Computed values

compound & space group & functional & result \\
\hline
YRu2Ge2 & I4/mmm & r2SCAN meta-GGA & ρa(300 K) 27 μΩ·cm; electrical resistivity along the c axis at 300 K 14 μΩ·cm \\
LaMgSi2 & I41/amd & r2SCAN meta-GGA & ρa(300 K) 23 μΩ·cm; electrical resistivity along the c axis at 300 K 56 μΩ·cm \\
MgAg4Zn4 & I4/mmm & r2SCAN meta-GGA & ρa(300 K) 6.4 μΩ·cm; electrical resistivity along the c axis at 300 K 5.3 μΩ·cm \\
LaNiGa3 & I4mm & r2SCAN meta-GGA & ρa(300 K) 21 μΩ·cm; electrical resistivity along the c axis at 300 K 27 μΩ·cm \\
HoRhGe2 & Immm & r2SCAN meta-GGA & ρa(300 K) 17 μΩ·cm; resistivity ρb at T = 300 K 100 μΩ·cm; electrical resistivity along the c axis at 300 K 75 μΩ·cm \\
Sc3RhGaAl2Ge2 & Amm2 & r2SCAN meta-GGA & ρa(300 K) 43 μΩ·cm; resistivity ρb at T = 300 K 44 μΩ·cm; electrical resistivity along the c axis at 300 K 45 μΩ·cm \\
Hf2ZrN2 & R-3m & r2SCAN meta-GGA & ρa(300 K) 44 μΩ·cm; electrical resistivity along the c axis at 300 K 22 μΩ·cm \\
ordered Fe3Ge0.5Si0.5 & P4/mmm & DFT (PBEsol) & ρa(300 K) 28 μΩ·cm; electrical resistivity along the c axis at 300 K 30 μΩ·cm \\